First-principles data

InAlGa₂P₃As (space group Pm, no. 6) | r²SCAN-L | conventional cell volume: 178.1 Å³ | number of formula units Z: 1
SbAsP₆ (space group R3, no. 146) | r²SCAN-L | conventional cell volume (hexagonal axes): 529.6 Å³ | number of formula units Z: 3 | volume per atom: 22.07 Å³
C12H8AgN3O5 (space group P-1) | r²SCAN+rVV10 | conventional cell volume: 553.9 Å³ | number of atoms in the cell: 58 | volume per atom: 9.550 Å³
Lu₂ZrN₂S₂ (space group P-6m2, no. 187) | SevenNet-l3i5 (machine-learned potential) | conventional cell volume: 127.1 Å³ | number of atoms in the cell: 7 | volume per atom: 18.15 Å³
Sn₆Ge₇Pb₃ (space group Pm, no. 6) | PET-OMAD-S (machine-learned potential) | conventional cell volume (Z = 1): 486.8 Å³
Zr₂N₂ClBr (space group Pmm2, no. 25) | PBE+D3(BJ) | conventional cell volume (6 atoms): 122.9 Å³
Th₂PtC₂ (space group I4/mmm, no. 139) | r2SCAN meta-GGA | conventional cell volume (Z = 2): 183.3 Å³
rock-salt ScP (space group Fm-3m) | PET-OMat-S (machine-learned potential) | conventional cell volume (8 atoms): 150.6 Å³